First-principles data

formula & symmetry & method & largest shear thickness coupling k2 [%] & largest clamped film e31f [C/m²] & largest harvesting figure [GPa] \\
\hline
sodium barium iridium hydride (NaBaIrH6) & F-43m & r²SCAN & 19.1 & 0.68 & 5.2 \\
Ba5As2O2 & Ima2 & r²SCAN+rVV10 and r²SCAN & 7.3 & 0.87 & 4.0 \\
barium manganese tin fluoride (BaMnSnF6) & P3 & r²SCAN+U and HSE06 & 10.2 & 1.50 & 8.4 \\
lutetium yttrium oxide (Lu3Y5O12) & P1 & r²SCAN & 0.0 & 0.04 & 0.01 \\
wurtzstannite copper cadmium germanium sulfide & - & r²SCAN & 1.2 & 0.30 & 0.9 \\
iron scandium indium oxide (FeScIn2O6) & R3 & r²SCAN+U and HSE06 & 1.7 & 0.33 & 0.68 \\
HgB4O7 (mercury tetraborate) & Pmn21 & r²SCAN & 6.8 & 1.16 & 11.8 \\